Calculated properties

When Ti4GaN2 (space group Cmcm) is calculated with r2SCAN+DMFT at 600 K, paramagnetic, the DMFT mass enhancement is 1.18, the electronic specific heat coefficient γ per formula unit from dynamical mean-field theory is 8.3 mJ/(mol K²), the DMFT instantaneous local magnetic moment is 1.515 μB, the local magnetic moment at long times in dynamical mean-field theory is 0.09 μB and the paramagnetic DMFT band gap is 0.0 eV.

When SmNiO3 (space group Pnma) is calculated with PBEsol+DMFT at 600 K, paramagnetic (remark: 4f moments left out; 4f levels left out), the DMFT mass enhancement is 2.83, the electronic specific heat coefficient γ per formula unit from dynamical mean-field theory is 13.3 mJ/(mol K²), the largest DMFT instantaneous on-site magnetic moment (z component) is 1.38 μB, the largest screened local moment along one axis from paramagnetic DMFT is 0.64 μB and the paramagnetic DMFT band gap is 0.0 eV.